[r²SCAN] BaPd₅Ge₃ (Cmcm): resistivity–mean free path product along the worst axis = 28.6 ×10⁻¹⁶ Ω m²